Simulation summary

## Mg4Se3S (R-3m)
r2SCAN+rVV10 results
cell volume (hexagonal axes): 469.4 Å³
number of formula units Z: 3

## Sc3Cu2Zn3 (P-62m)
HSE06 results
unit-cell volume (8 atoms): 141.5 Å³

## rutile-type CoF2
PBEsol results
volume of the conventional unit cell (Z = 2): 68.53 Å³
volume per atom: 11.42 Å³

## davemaoite (CaSiO3) (Pm-3m)
r2SCAN results
cell volume V: 45.55 Å³
number of atoms in the cell: 5

## BaRh2P2 (I4/mmm)
PBEsol results
unit cell volume (10 atoms): 191.6 Å³

## Ru4C2SSe (P-6m2)
MACE-MPA-0 (machine-learned potential) results
cell volume: 104.6 Å³
number of formula units Z: 1
volume per atom: 13.08 Å³

## SrBiCuS3 (Cmcm)
PET-OMat-S (machine-learned potential) results
volume of the unit cell: 551.4 Å³
number of formula units Z: 4
volume per atom: 22.98 Å³

## SrZrF6 (Fm-3m)
r2SCAN results
conventional cell volume: 696.6 Å³
number of formula units Z: 4

## Mn7Al2 (P-3m1)
HSE06 results
remark: doubtful
unit cell volume (Z = 1): 149.4 Å³

## ThPtAl (Pnma)
r2SCAN results
cell volume V: 256.2 Å³
number of atoms in the cell: 12

## KRbLiHgF6 (F-43m)
r2SCAN-L results
conventional cell volume (Z = 4): 592.2 Å³

## P2Se3 (R-3m)
PBE+D3 results
cell volume (hexagonal axes): 317.2 Å³
number of formula units Z: 3

## BaRhP (P2_13)
r2SCAN results
unit-cell volume (12 atoms): 274.6 Å³

## Sr3InN3 (P63/m)
r2SCAN results
volume of the conventional unit cell: 286.2 Å³
number of formula units Z: 2
volume per atom: 20.44 Å³

## Ba3MgRh2O8 (P-3m1)
PBEsol results
conventional cell volume: 210.3 Å³
number of formula units Z: 1

## Cr2Ti2C3Si (P3m1)
LDA results
volume of the unit cell: 160.5 Å³
number of formula units Z: 2